orthorhombic ZrPdGa (Pnma, No. 62) / DFT (r2SCAN) / electrons per atom (filled shells, Zr 4d): 2.9 / band centre from the Fermi level (filled shells, Zr 4d): -2.33 eV / electrons per atom (filled shells, Pd 4d): 9.1 / band centre from the Fermi level (filled shells, Pd 4d): -4.12 eV / electrons per atom (filled shells, Ga 4s): 1.1 / band centre from the Fermi level (filled shells, Ga 4s): -6.90 eV
tetragonal TaRh2 (I4_1/amd, No. 141) / DFT (r2SCAN) / electrons per atom (filled shells, Ta 5d): 3.7 / band centre from the Fermi level (filled shells, Ta 5d): -3.52 eV / electrons per atom (filled shells, Rh 4d): 8.2 / band centre from the Fermi level (filled shells, Rh 4d): -3.39 eV
monoclinic TlC3ON3 (C2/c, No. 15) / DFT (r2SCAN) / electrons per atom (filled shells, O 2p): 4.3 / band centre from the valence band top (filled shells, O 2p): -4.27 eV / electrons per atom (filled shells, N 2p): 3.3 / band centre from the valence band top (filled shells, N 2p): -4.74 eV
trigonal LiPuVF6 (P-31c, No. 163) / r2SCAN+U / electrons per atom (filled shells, Pu 6d): 0.9 / band centre from the valence band top (filled shells, Pu 6d): -6.96 eV / electrons per atom (filled shells, Pu 5f): 5.2 / band centre from the valence band top (filled shells, Pu 5f): -1.38 eV / electrons per atom (filled shells, V 3d): 3.4 / band centre from the valence band top (filled shells, V 3d): -0.83 eV
monoclinic V5WRu6 (P2/m, No. 10) / DFT (r2SCAN) / electrons per atom (filled shells, V 3d): 3.8 / band centre from the Fermi level (filled shells, V 3d): -2.43 eV / electrons per atom (filled shells, W 5d): 4.9 / band centre from the Fermi level (filled shells, W 5d): -3.14 eV / electrons per atom (filled shells, Ru 4d): 7.3 / band centre from the Fermi level (filled shells, Ru 4d): -3.17 eV
tetragonal HgCdTe2 (I-42d, No. 122) / r2SCAN+rVV10 / electrons per atom (filled shells, Hg 5d): 10 / band centre from the valence band top (filled shells, Hg 5d): -6.82 eV / electrons per atom (filled shells, Cd 4d): 10 / band centre from the valence band top (filled shells, Cd 4d): -8.52 eV / electrons per atom (filled shells, Te 5s): 1.9 / band centre from the valence band top (filled shells, Te 5s): -11.10 eV
orthorhombic ScHf (Pmmn, No. 59) / DFT (r2SCAN) / electrons per atom (filled shells, Sc 3d): 1.8 / band centre from the Fermi level (filled shells, Sc 3d): -0.96 eV / electrons per atom (filled shells, Hf 5d): 3.1 / band centre from the Fermi level (filled shells, Hf 5d): -1.22 eV
tetragonal AgAu5Al (P4/mmm, No. 123) / DFT (r2SCAN) / electrons per atom (filled shells, Ag 4d): 9.9 / band centre from the Fermi level (filled shells, Ag 4d): -4.47 eV / electrons per atom (filled shells, Au 5d): 9.7 / band centre from the Fermi level (filled shells, Au 5d): -4.64 eV / electrons per atom (filled shells, Al 3p): 2.5 / band centre from the Fermi level (filled shells, Al 3p): -4.32 eV
TaVIr2Ge2 (Pm) / DFT (r2SCAN) / electrons per atom (filled shells, Ta 5d): 3.8 / band centre from the valence band top (filled shells, Ta 5d): -2.63 eV / electrons per atom (filled shells, V 3d): 3.8 / band centre from the valence band top (filled shells, V 3d): -1.67 eV / electrons per atom (filled shells, Ir 5d): 7.9 / band centre from the valence band top (filled shells, Ir 5d): -3.42 eV
BaCu4Sn2 (I4/mcm) / DFT (r2SCAN) / electrons per atom (filled shells, Ba 5p): 6.0 / band centre from the Fermi level (filled shells, Ba 5p): -13.73 eV / electrons per atom (filled shells, Cu 3d): 9.8 / band centre from the Fermi level (filled shells, Cu 3d): -3.05 eV / electrons per atom (filled shells, Sn 5s): 1.6 / band centre from the Fermi level (filled shells, Sn 5s): -7.68 eV
orthorhombic PbCuHgO4 (Imma, No. 74) / r2SCAN+U / electrons per atom (filled shells, Pb 6s): 1.0 / band centre from the Fermi level (filled shells, Pb 6s): -7.30 eV / electrons per atom (filled shells, Pb 6p): 0.9 / band centre from the Fermi level (filled shells, Pb 6p): -3.73 eV / electrons per atom (filled shells, Cu 3d): 9.2 / band centre from the Fermi level (filled shells, Cu 3d): -3.25 eV
monoclinic Ca2Ir2In3Ge (Cm, No. 8) / DFT (r2SCAN) / electrons per atom (filled shells, Ir 5d): 8.3 / band centre from the Fermi level (filled shells, Ir 5d): -2.39 eV / electrons per atom (filled shells, In 5s): 1.2 / band centre from the Fermi level (filled shells, In 5s): -5.76 eV / electrons per atom (filled shells, In 5p): 2.3 / band centre from the Fermi level (filled shells, In 5p): -2.93 eV
Na4Y3InO8 (R-3m) / DFT (r2SCAN) / electrons per atom (filled shells, Y 4d): 1.2 / band centre from the valence band top (filled shells, Y 4d): -1.72 eV / electrons per atom (filled shells, In 5s): 0.6 / band centre from the valence band top (filled shells, In 5s): -4.79 eV / electrons per atom (filled shells, In 5p): 0.7 / band centre from the valence band top (filled shells, In 5p): -2.27 eV
rhombohedral ZnMnF6 (R-3, No. 148) / r2SCAN+U / electrons per atom (filled shells, Zn 3d): 9.9 / band centre from the valence band top (filled shells, Zn 3d): -2.46 eV / electrons per atom (filled shells, Mn 3d): 4.6 / band centre from the valence band top (filled shells, Mn 3d): -3.51 eV / electrons per atom (filled shells, F 2p): 5.6 / band centre from the valence band top (filled shells, F 2p): -2.22 eV
orthorhombic SrAc3Fe4O12 (Amm2, No. 38) / r2SCAN+U / electrons per atom (filled shells, O 2p): 5.0 / band centre from the Fermi level (filled shells, O 2p): -2.86 eV
trigonal Tl2Ni3PtS6 (P-3m1, No. 164) / DFT (r2SCAN) / electrons per atom (filled shells, Tl 6s): 1.9 / band centre from the valence band top (filled shells, Tl 6s): -4.99 eV / electrons per atom (filled shells, Tl 6p): 1.0 / electrons per atom (filled shells, Ni 3d): 8.7 / band centre from the valence band top (filled shells, Ni 3d): -1.68 eV / electrons per atom (filled shells, Pt 5d): 8.2
Ce2NiPdGe4 (Amm2) / DFT (r2SCAN) / electrons per atom (filled shells, Pd 4d): 9.2 / band centre from the Fermi level (filled shells, Pd 4d): -4.05 eV / electrons per atom (filled shells, Ge 4s): 1.4 / band centre from the Fermi level (filled shells, Ge 4s): -8.89 eV / electrons per atom (filled shells, Ge 4p): 2.8 / band centre from the Fermi level (filled shells, Ge 4p): -3.16 eV
monoclinic Ba2CdBiP (P2_1/m, No. 11) / r2SCAN+rVV10 / electrons per atom (filled shells, Bi 6p): 4.7 / band centre from the valence band top (filled shells, Bi 6p): -1.63 eV / electrons per atom (filled shells, P 3p): 4.9 / band centre from the valence band top (filled shells, P 3p): -1.53 eV
tetragonal LaPd2B2C (I4/mmm, No. 139) / DFT (r2SCAN) / electrons per atom (filled shells, B 2p): 2.4 / band centre from the Fermi level (filled shells, B 2p): -4.85 eV / electrons per atom (filled shells, C 2p): 3.3 / band centre from the Fermi level (filled shells, C 2p): -4.73 eV
hexagonal SrPdP (P6_3/mmc, No. 194) / DFT (r2SCAN) / electrons per atom (filled shells, Pd 4d): 9.4 / band centre from the Fermi level (filled shells, Pd 4d): -3.05 eV / electrons per atom (filled shells, P 3p): 4.3 / band centre from the Fermi level (filled shells, P 3p): -2.61 eV
RbAg2IrCl6 (R-3) / r2SCAN+rVV10 / electrons per atom (filled shells, Cl 3p): 5.5 / band centre from the valence band top (filled shells, Cl 3p): -3.34 eV
orthorhombic Zr2Cu2Sn (Cmmm, No. 65) / DFT (r2SCAN) / electrons per atom (filled shells, Sn 5p): 3.1 / band centre from the Fermi level (filled shells, Sn 5p): -3.13 eV
orthorhombic ZnAlON (Pmc2_1, No. 26) / DFT (r2SCAN) / electrons per atom (filled shells, Zn 3d): 10 / band centre from the valence band top (filled shells, Zn 3d): -5.80 eV / electrons per atom (filled shells, Al 3p): 0.8 / band centre from the valence band top (filled shells, Al 3p): -4.92 eV / electrons per atom (filled shells, O 2p): 5.2 / band centre from the valence band top (filled shells, O 2p): -5.09 eV
cubic lithium hexahydridoplatinate(IV) (Fm-3m, No. 225) / DFT (r2SCAN) / electrons per atom (filled shells, Pt 5d): 8.8 / band centre from the valence band top (filled shells, Pt 5d): -2.90 eV / electrons per atom (filled shells, H 1s): 1.3 / band centre from the valence band top (filled shells, H 1s): -2.54 eV
Ba4AlIr2O10 (Cmc21) / DFT (r2SCAN) / electrons per atom (filled shells, O 2p): 5.1 / band centre from the valence band top (filled shells, O 2p): -3.39 eV
Sr5Si3 (I4/mcm) / DFT (r2SCAN) / electrons per atom (filled shells, Si 3p): 4.1 / band centre from the Fermi level (filled shells, Si 3p): -1.32 eV
tetragonal TiPdAg (P4/nmm, No. 129) / DFT (r2SCAN) / electrons per atom (filled shells, Ti 3d): 2.8 / band centre from the Fermi level (filled shells, Ti 3d): -1.48 eV / electrons per atom (filled shells, Pd 4d): 9.3 / band centre from the Fermi level (filled shells, Pd 4d): -3.34 eV / electrons per atom (filled shells, Ag 4d): 9.9 / band centre from the Fermi level (filled shells, Ag 4d): -4.60 eV
monoclinic Na2LaCeTi4O12 (C2, No. 5) / r2SCAN+U / electrons per atom (filled shells, La 5d): 1.1 / band centre from the valence band top (filled shells, La 5d): -4.64 eV / electrons per atom (filled shells, La 4f): 0.2 / band centre from the valence band top (filled shells, La 4f): -3.62 eV / electrons per atom (filled shells, Ce 5d): 1.2 / band centre from the valence band top (filled shells, Ce 5d): -4.68 eV
hexagonal Zr6FeSb2 (P-62m, No. 189) / DFT (r2SCAN) / electrons per atom (filled shells, Zr 4d): 3.2 / band centre from the Fermi level (filled shells, Zr 4d): -1.70 eV / electrons per atom (filled shells, Fe 3d): 6.7 / band centre from the Fermi level (filled shells, Fe 3d): -2.41 eV / electrons per atom (filled shells, Sb 5s): 1.5 / band centre from the Fermi level (filled shells, Sb 5s): -10.23 eV
trigonal Zr2In9 (P-3m1, No. 164) / DFT (r2SCAN) / electrons per atom (filled shells, Zr 4d): 3.3 / band centre from the Fermi level (filled shells, Zr 4d): -2.14 eV / electrons per atom (filled shells, In 5s): 1.1 / band centre from the Fermi level (filled shells, In 5s): -5.80 eV / electrons per atom (filled shells, In 5p): 2.0 / band centre from the Fermi level (filled shells, In 5p): -3.64 eV
MgGa2P2 (P63/mmc) / DFT (r2SCAN) / electrons per atom (filled shells, Ga 4s): 1.1 / band centre from the Fermi level (filled shells, Ga 4s): -7.34 eV / electrons per atom (filled shells, Ga 4p): 1.9 / electrons per atom (filled shells, P 3p): 4.2 / band centre from the Fermi level (filled shells, P 3p): -3.66 eV
orthorhombic Ca2AuSn3 (Fmmm, No. 69) / DFT (r2SCAN) / electrons per atom (filled shells, Au 5d): 9.7 / band centre from the Fermi level (filled shells, Au 5d): -5.19 eV / electrons per atom (filled shells, Sn 5s): 1.5 / band centre from the Fermi level (filled shells, Sn 5s): -8.04 eV / electrons per atom (filled shells, Sn 5p): 3.4 / band centre from the Fermi level (filled shells, Sn 5p): -2.91 eV